Simulation summary

formula & symmetry & method & elastic modulus c$_{16}$ [GPa] \\
\hline
TiMgAg$_2$Se$_4$ & I$\bar{4}$, tetragonal & r²SCAN+rVV10 & 0.4 \\